DFT results

| Formula | Symmetry | Method | Result |
|---|---|---|---|
| C15 Ni2Gd | - | DFT (r2SCAN) | energy above the ground-state hull 0.0 meV per atom; cohesive energy Ec 4.78 eV atom⁻¹; electronic DOS g(EF) 0.38 per eV per atom; bare Sommerfeld coefficient 2.70 mJ/(mol K²); mass per unit volume 10 g/cm^3 |
| InRh2Si | Pmmn, no. 59 | DFT (r2SCAN) | energy above the ground-state hull 17 meV per atom; cohesive energy Ec 5.17 eV atom⁻¹; electronic DOS g(EF) 0.30 per eV per atom; bare Sommerfeld coefficient 2.80 mJ/(mol K²); mass per unit volume 8.81 g/cm^3 |
| InZnAu4Cu2 | R-3m, no. 166 | DFT (r2SCAN) | energy above the ground-state hull 33 meV per atom; cohesive energy Ec 3.30 eV atom⁻¹; electronic DOS g(EF) 0.27 per eV per atom; bare Sommerfeld coefficient 5.04 mJ/(mol K²); mass per unit volume 14.2 g/cm^3; SOC-corrected formation energy -0.132 eV atom⁻¹ |
| ScCo3GeC | P6/mmm | DFT (r2SCAN) | energy above the ground-state hull 51 meV per atom; cohesive energy Ec 5.24 eV atom⁻¹; electronic DOS g(EF) 0.25 per eV per atom; bare Sommerfeld coefficient 3.48 mJ/(mol K²); mass per unit volume 7.39 g/cm^3 |